Simulation summary

Formula, Symmetry, Theory, Kurtz–Perry effective second-harmonic generation coefficient d_KP [pm/V], Maximum second-order NLO coefficient d for co-polarized fundamental and SH waves [pm/V], Miller coefficient [pm/V]
Li(NH3)B3H8, Cc, DFT-r2SCAN, 0.20, 0.37, 0.079
stillwellite-type PrGeBO5, P31, DFT-r2SCAN, 1.02, 1.48, 0.071